Computed values

Calculations on Ag2Te4TiZn (I-42m, No. 121) (temperature: 600, bands: hse06, carriers: holes, doping: 19) with strained cells' levels (r²SCAN, without spin-orbit coupling) yield a deformation potential E_def of the valence band of 1.7 eV. Calculations on TmCo2B2C (I4/mmm) with PBEsol+DMFT yield a maximum long-time d-shell magnetic moment in the paramagnetic phase of 0.238 Bohr magnetons, a highest instantaneous on-site magnetic moment of the d electrons of 1.434 Bohr magnetons and a quasiparticle mass enhancement of 1.400. Calculations on holes in the valence band of Cu2HfS3 (P2_1/m, No. 11) with r²SCAN + SOC (remark: The undoped crystal's own electrons and holes change the coefficient by 10 μV/K or more up to 10¹⁸ per cm³ at 600 K and up to 10¹⁹ at 900 K, and the second set's often at heavier doping and lower temperature too. Those values hang on the gap, and on giving electrons and holes the same relaxation time. r2SCAN usually makes a gap too narrow) yield an absolute Seebeck coefficient S(T = 300 K) at doping level N = 1e+18 cm⁻³ of 476 μV/K, an absolute Seebeck coefficient S(T = 300 K) at doping level N = 1e+19 cm⁻³ of 282 μV/K, an absolute Seebeck coefficient S(T = 300 K) at doping level N = 1e+20 cm⁻³ of 117 μV/K and an absolute Seebeck coefficient S(T = 300 K) at doping level N = 1e+21 cm⁻³ of 58 μV/K. Calculations on CGa2Ti6 (Fm-3m, No. 225) with r2SCAN yield a relative change in magnetic moment per unit volumetric strain, (dM/M)/(dV/V) of 5.82 and a bulk modulus of 131 GPa. With r²SCAN+rVV10 shifted to the HSE06 gap, we obtain for C16H14N4O5 (P-1) a direct absorption onset at α = 1 μm⁻¹ of 3.50 eV, a calculated E_onset − Eg of 0.10 eV, a direct absorption onset at α = 10 μm⁻¹ of 3.75 eV, a linear absorption coefficient (direct transitions, 589 nm) of 0.00 per μm and an ideal solar conversion efficiency of a 0.5 micron thick PV cell without phonon-assisted absorption of 1.3 %. Calculations on AgCr4GaS8 (F-43m, No. 216) with r2SCAN yield an EFG Vzz (Ag) of 0.25 ×10²¹ V/m², a silver electric field gradient (EFG) asymmetry parameter of 0.00, an EFG Vzz (Ga) of 0.23 ×10²¹ V/m², a gallium electric field gradient (EFG) asymmetry parameter of 0.00, a Ga quadrupolar coupling constant CQ (absolute value) of 0.943 MHz and a highest ν_NQR(Ga) of 0.472 MHz. With r2SCAN, we obtain for CaRh4Sn2Y (P-6m2, No. 187) an average Bader charge of Ca of 1.39 e, an average Bader charge of Y of 1.74 e, an average Bader charge of Rh of -0.94 e and an average Bader charge of Sn of 0.31 e. Calculations on the (01-12) surface of KNaSO4 (P-3m1) (ending in 2 O over O, from the bulk band edges) with HSE06 yield a surface ionization energy of 6.43 eV. With r2SCAN, we obtain for Ca2Te3O8 (C2/c) a shortest Te–O distance of 1.85 Å and a shortest Ca–O distance of 2.26 Å. Calculations on PbDyCuSe3 (Pnma) with r2SCAN yield a root-mean-square displacement of copper atoms along a at 298 K of 0.119 Å, a root-mean-square displacement of copper atoms along b at 298 K of 0.134 Å, a root-mean-square displacement of copper along the c axis at 298 K of 0.137 Å, a root-mean-square displacement of selenium atoms along a at 298 K of 0.103 Å, a root-mean-square displacement of selenium atoms along b at 298 K of 0.095 Å and a root-mean-square displacement of selenium along the c axis at 298 K of 0.101 Å. With r²SCAN + SOC, we obtain for electrons in the conduction band of magnesium scandium sulfide (MgSc2S4) (Fd-3m, No. 227) a maximum S²σ/τ at 300 K of 9.4 ×10¹⁰ W/(m K² s), a maximum S²σ/τ at 600 K of 30 ×10¹⁰ W/(m K² s) and a maximum S²σ/τ at 900 K of 53 ×10¹⁰ W/(m K² s). Calculations on PRhS (Pca2_1, No. 29) with r2SCAN (remark: signs depend on the cell's orientation) yield an electro-optic coefficient r33 of -0.82 pm/V, an electro-optic coefficient r23 of 0.35 pm/V, an electro-optic coefficient r13 of 0.32 pm/V, an electro-optic coefficient r51 of 0.27 pm/V and an electro-optic coefficient r42 of 0.13 pm/V. With r2SCAN, we obtain for AgCu2Ir (P4/mmm, No. 123) (at 10 GPa) a cell parameter a of 2.695 Å, a unit cell dimension c of 7.150 Å, a crystal density of 13.66 g/cm^3, an average nearest-neighbor distance of 2.591 Å, a minimum distance from Cu to its nearest neighbors of 2.570 Å and a longest Cu–neighbour distance in the first coordination sphere of 2.695 Å. Calculations on Na4O5Pa (I4/m, No. 87) with r2SCAN yield an ε2^inter(0.5 eV) of 1.3, an ε2^inter(0.75 eV) of 3.3, an ε2^inter(1 eV) of 0.38, an ε2^inter(1.25 eV) of 0.85, an ε2^inter(1.5 eV) of 1.7 and an ε2^inter(2 eV) of 1.9. Calculations on Al3AsSe3 (Cm) with r²SCAN and r²SCAN+rVV10 (remark: signs depend on the cell's orientation) yield an electro-optic coefficient r13 of -0.56 pm/V, an electro-optic coefficient r21 of 0.30 pm/V, an electro-optic coefficient r62 of 0.22 pm/V and an electro-optic coefficient r33 of -0.20 pm/V. Calculations on Br5CsZn2 (P2_1/m, No. 11) with r²SCAN+rVV10 yield an EFG Vzz (Cs) of 4.34 ×10²¹ V/m², a cesium electric field gradient (EFG) asymmetry parameter of 0.69, a Cs quadrupolar coupling constant CQ (absolute value) of 0.360 MHz and a highest ν_NQR(Cs) of 0.073 MHz. Calculations on CuInPtY (F-43m, No. 216) with r2SCAN yield a 450 nm reflectance of 27 %, a 550 nm reflectance of 58 %, a 633 nm reflectance of 67 % and a 650 nm reflectance of 70 %. With HSE06, we obtain for La2Sc3LuO9 (P3m1) an E_form of -3.51 eV per atom. With r²SCAN + SOC, we obtain for dibismuth tetroxide (BiO2) (C2/c, No. 15) a S (undoped, 900 K) of -651 μV/K. Calculations on Sc10Ge3Bi3 (P-62m) with r2SCAN yield an average Bader charge of Sc of 1.27 e, an average Bader charge of Ge of -2.26 e and an average Bader charge of Bi of -1.98 e. Calculations on ZrSe2 (P21/m) (at 600 K) with r2SCAN yield an a-axis lattice thermal conductivity of 1.8 W/m·K, a lattice thermal conductivity κl in the b direction of 2.9 W/m·K and a lattice thermal conductivity along [001] of 3.3 W/m·K. Calculations on Ge5La2Pd3 (Ibam, No. 72) with r2SCAN yield a stiffness coefficient c11 of 175 GPa, a stiffness coefficient c12 of 86.6 GPa, a stiffness coefficient c13 of 74.6 GPa, a stiffness coefficient c22 of 159 GPa, a stiffness coefficient c23 of 74.3 GPa and a stiffness coefficient c33 of 154 GPa. With r2SCAN, we obtain for Na3Sr3TcO8 (R-3m) an E above hull of 81 meV/atom, a cohesive energy Ec of 4.69 eV per atom and a crystal density of 3.98 g/cm^3. With r2SCAN, we obtain for Au4Mg5 (P6_3/mcm, No. 193) a DOS at the Fermi level (SOC included) of 0.26 per eV per atom. With SevenNet-l3i5+D3(BJ) (machine-learned potential), we obtain for LaHBrI (R3m) (at 1.5 GPa) (remark: without LO-TO splitting) a top zone-centre optical mode of 1063 cm^-1. With r²SCAN+rVV10, we obtain for C16H11N4O3Re (P-1, No. 2) an electron effective mass along [101] of 4.8 m_e and an electron effective mass in a direction tilted 23 degrees from the a axis of 31 m_e. Calculations on HgNd2O4 (C2/m, No. 12) with BSE on r²SCAN yield a linear dichroism at the O 1s absorption edge of 1.07 Mb and a Bethe-Salpeter exciton binding energy Eb of the first O 1s absorption peak of -1.1 eV. Calculations on Al2C2V3W (P3m1, No. 156) with r2SCAN yield a bulk modulus K of 196 GPa. With r²SCAN-L, we obtain for Mg3SSe2 (Immm, No. 71) an E_form of -1.44 eV per atom. With r²SCAN+rVV10, we obtain for BaMo6Te6 (P-6, No. 174) a DOS at the Fermi level of 0.15 per eV per atom. With r2SCAN, we obtain for AlFeIrZr (F-43m, No. 216) a calculated direct gap Eg^dir of 0.61 eV and a calculated energy gap including spin-orbit interaction of 0.53 eV. With r2SCAN, we obtain for CuNbSc (P4/nmm, No. 129) a mean Bader atomic volume of scandium of 11.7 Å3, a mean Bader atomic volume of niobium of 21.8 Å3 and a mean Bader atomic volume of copper of 18.8 Å3.